First-principles data

HSE run on CdZn₃Se₂Te₂ in Pm, ε_biax = -1.2% in the (010) plane finished: maximum first-shell Se–neighbour separation r_max = 2.660 Å, ε_zz (z normal to the (010) plane) = 0.948 %
HSE run on Cu2HfSSe2 in C2/m, +2.4% uniaxial strain along [010] finished: maximum first-shell Se–neighbour separation r_max = 2.862 Å, average lateral strain = -0.683 %